DFT results

When p-type transport in CaPd3O4 (Pm-3n) is calculated with r²SCAN + SOC (remark: The undoped crystal's own electrons and holes change the coefficient by 10 μV/K or more up to 10²⁰ per cm³ at 300 K, up to 10²¹ at 600 K and up to 10²¹ at 900 K, and the second set's often at heavier doping and lower temperature too. Those values, of which some even have their sign reversed, hang on the overlap, and on giving electrons and holes the same relaxation time. r2SCAN can close a real gap), the thermopower at 900 K for a doping level of 1e+18 cm⁻³ is 26 μV/K, the thermopower at 900 K for a doping level of 1e+19 cm⁻³ is 27 μV/K, the thermopower at 900 K for a doping level of 1e+20 cm⁻³ is 34 μV/K and the thermopower at 900 K for a doping level of 1e+21 cm⁻³ is 84 μV/K. We ran r²SCAN + SOC on conduction electrons in Ca2MgBiSb (Cmc21) (remark: The undoped crystal's own electrons and holes change the coefficient by 10 μV/K or more up to 10¹⁹ per cm³ at 600 K and up to 10¹⁹ at 900 K, and the second set's often at heavier doping and lower temperature too. Those values hang on the gap, and on giving electrons and holes the same relaxation time. r2SCAN usually makes a gap too narrow. HSE06 gives these bands a gap of 0.35 eV) and found that its thermopower at 900 K for a doping level of 1e+18 cm⁻³ is -38 μV/K, its thermopower at 900 K for a doping level of 1e+19 cm⁻³ is -183 μV/K and its thermopower at 900 K for a doping level of 1e+20 cm⁻³ is -158 μV/K. We ran HSE06 + SOC on conduction electrons in silver zirconium phosphate (R-3c) (remark: The electrons are so heavy that they may hop rather than move in bands, which the calculation assumes) and found that its thermopower at 900 K for a doping level of 1e+18 cm⁻³ is -826 μV/K, its thermopower at 900 K for a doping level of 1e+19 cm⁻³ is -628 μV/K, its thermopower at 900 K for a doping level of 1e+20 cm⁻³ is -430 μV/K and its thermopower at 900 K for a doping level of 1e+21 cm⁻³ is -234 μV/K. We ran r²SCAN + SOC on holes in YNiBC (P4/nmm) (remark: The undoped crystal's own electrons and holes change the coefficient by 10 μV/K or more up to 10²¹ per cm³ at 300 K, up to 10²¹ at 600 K and up to 10²¹ at 900 K, and the second set's often at heavier doping and lower temperature too. Those values, of which some even have their sign reversed, hang on the overlap, and on giving electrons and holes the same relaxation time. r2SCAN can close a real gap. HSE06 gives these bands no gap) and found that its thermopower at 900 K for a doping level of 1e+18 cm⁻³ is -13 μV/K, its thermopower at 900 K for a doping level of 1e+19 cm⁻³ is -13 μV/K, its thermopower at 900 K for a doping level of 1e+20 cm⁻³ is -13 μV/K and its thermopower at 900 K for a doping level of 1e+21 cm⁻³ is -12 μV/K.